Computed values

crystal	space group	method	calculated G0W0+SOC direct band gap [eV]	calculated G₀W₀+SOC gap difference Eg(direct) − Eg(fundamental) [eV]
LaY2O4HSe	R-3m	G0W0 from r²SCAN (with r²SCAN's spin-orbit coupling added)	4.14	0.00
α-GaAgO2	R-3m	G0W0 from r²SCAN (with r²SCAN's spin-orbit coupling added)	3.58	1.46
Zr2Ba3O7	I4/mmm	G0W0 from r²SCAN (with r²SCAN's spin-orbit coupling added)	5.39	0.20
MgCN2	R-3m	G0W0 from r²SCAN	7.19	0.39